TlMnP3O9 (Pnma) was studied in r2SCAN+U, where its energy above hull equals 0.0 meV/atom, its density equals 3.86 g/cm³ and its formation energy with spin-orbit coupling equals -2.298 eV/atom.
The point defect Zr_{La} in La2SnS5 (Pbam) (in the growth that favours it most) was studied in r2SCAN with HSE06 band edges (remark: further charges may be stable), where its formation energy with Fermi level at valence band top (charge +1) equals 0.51 eV.